formula, symmetry, theory, remark, net moment per formula unit [μB]
KU2Se6, "Immm, No. 71", MS-B86bl, "doubtful: the k-mesh, or the interpolation on it, may be too coarse", 3.50
CuGa3V4O16, "P2/m, No. 10", r²SCAN+U, -, 0.00
K2MgH2F2, I4/mmm, r²SCAN+rVV10, -, 0.00
Gd4Ni13B4, "Cmmm, No. 65", PBE+U, another spin order may be lower, 28.25
Hf3BeB4C, "P-6m2, No. 187", r2SCAN, -, 0.00
MnCrAl2, "Fm-3m, No. 225", LDA, another spin order may be lower, 4.2
Cs2ThBr6, Fm-3m, HSEsol, -, 0.00
La5SiBi2, "Pnma, No. 62", r²SCAN+rVV10, -, 0.00
CuIn3Al8Sb12, P1, r²SCAN+rVV10, -, 0.00
Hf3PSe3, "I4132, No. 214", r²SCAN+rVV10, -, 0.00
Co3Si, "P63/mmc, No. 194", r2SCAN, -, 3.95
UCoP2, "I4/mmm, No. 139", r2SCAN, another spin order may be lower, 2.20